Calculated properties

DFT-HSE06 gives a randomly substituted solid solution of Ca₄BiPO in I4/mmm, #139 a gaps to the conduction edge at other points (near k = (0, 0, 0.48)) of 1.80 eV.